Calculations on Ta2Se5 in Pmmn (-3% biaxial strain in the (001) plane, other dimensions held) with HSE06+D3 yield an avg. NN distance r_NN of 2.367 Å, a minimum first-shell distance around Ta of 2.247 Å and a longest Ta bond length in the first coordination shell of 2.609 Å.
Calculations on Zr₂NbBi(110) surface in P4/mmm (15.5 Å thick film) with r²SCAN yield an avg. NN distance r_NN of 2.972 Å, a vertical distance between the film's topmost and bottommost nuclei of 13.98 Å and a smallest interatomic separation of 2.841 Å.
With r²SCAN, we obtain for Ta₃N₅ in Cmcm (+2.25% (010) biaxial strain, out-of-plane dimension fixed) an avg. NN distance r_NN of 2.019 Å, a minimum first-shell distance around N of 1.958 Å and a longest N bond length in the first coordination shell of 2.282 Å.
Calculations on WMo4Si3 in I4/mcm (+0.75% shear strain between [100] and [001]) with r²SCAN yield an avg. NN distance r_NN of 2.510 Å, a minimum first-shell distance around Si of 2.468 Å and a longest Si bond length in the first coordination shell of 2.830 Å.
Calculations on C40 CrSi₂ (-3% (0001) biaxial strain, out-of-plane dimension fixed) with HSE yield an avg. NN distance r_NN of 2.421 Å, a minimum first-shell distance around Si of 2.420 Å and a longest Si bond length in the first coordination shell of 2.440 Å.
Calculations on Mo₄BSi(110) surface in P4/mcc (8.1 Å thick film) with r²SCAN yield an avg. NN distance r_NN of 2.334 Å, a vertical distance between the film's topmost and bottommost nuclei of 7.285 Å and a smallest interatomic separation of 2.297 Å.
Calculations on Na₂RuCl₆ in R3̄ (at the lattice parameters of Na₂RuBr₆) with rVV10 yield an avg. NN distance r_NN of 2.499 Å and an average Cl-site bond length (first coordination sphere) of 2.385 Å.
With HSE06+D3, we obtain for an isolated sheet of La₂SnI₂ in P3̄m1 (3 monolayers) an avg. NN distance r_NN of 3.254 Å, a geometric thickness (center to center of the outermost atoms) of 29.64 Å and an average layer-to-layer distance of 11.07 Å.
With r²SCAN, we obtain for Y4S2TeSeH4 in C2/m (on the lattice of La4S2TeSeH4) an avg. NN distance r_NN of 2.580 Å and a mean Y-site bond distance (CN = 3) of 2.382 Å.
With HSE, we obtain for LuGaO3 in Imma (on the lattice of LuAlO3) an avg. NN distance r_NN of 1.950 Å and a mean Ga-site bond distance (CN = 6) of 1.910 Å.
Calculations on Nb₂V₂Au₃ in P3m1 with r²SCAN (remark: not the ground state; doubtful) yield an avg. NN distance r_NN of 2.595 Å, an a of 5.286 Å, a lattice parameter c of 4.957 Å, a mean nearest-neighbor distance d_NN(Nb) of 2.559 Å and a mean nearest-neighbor distance d_NN(V) of 2.564 Å.